LDA gives PbSnSe₂ (R3̄m, No. 166) a cell volume V (hexagonal axes, Z = 3) of 316.3 Å³. PBEsol predicts that AgZnVSO₃ (P1, No. 1) has a cell volume V (7 atoms) of 115.0 Å³ and a volume per atom of 16.43 Å³. PBEsol gives Ba2Si3Ge (Imm2) a cell volume V of 304.7 Å³, a number of atoms in the cell of 12 and a volume per atom of 25.39 Å³. PET-OMat-S (machine-learned potential) gives Ti₄PtPd (P4/mmm, No. 123) a cell volume V (Z = 1) of 96.63 Å³. r2SCAN+D3(BJ) predicts that LiZn₂GaAl (F222, No. 22) has a cell volume V of 339.3 Å³, a number of atoms in the cell of 20 and a volume per atom of 16.97 Å³. r²SCAN gives Ni₃Sn (Pmmn, No. 59) a cell volume V of 100.2 Å³, a number of atoms in the cell of 8 and a volume per atom of 12.53 Å³. PET-OMat-S (machine-learned potential) gives TiIr₂Al (I4/mmm, No. 139) a cell volume V (8 atoms) of 116.0 Å³ and a volume per atom of 14.50 Å³. PET-OMat-S (machine-learned potential) predicts that Zr₂CoNiPd₂Ge₃ (Amm2, No. 38) has a cell volume V of 285.3 Å³ and a number of atoms in the cell of 18. r2SCAN+rVV10 predicts that FeIn₂Te₄ (I4̄2m, No. 121) has a cell volume V of 471.9 Å³ and a number of atoms in the cell of 14. r²SCAN predicts that V4Mn3Ga (Pmmm) has a cell volume V (Z = 1) of 109.7 Å³ and a volume per atom of 13.71 Å³. r²SCAN predicts that PtPd₄Cu₃ (Pmmm, No. 47) has a cell volume V of 110.3 Å³, a number of formula units Z of 1 and a volume per atom of 13.79 Å³. PET-OMat-S (machine-learned potential) predicts that CuGa7 (Fm-3m) has a cell volume V of 559.2 Å³ and a number of atoms in the cell of 32.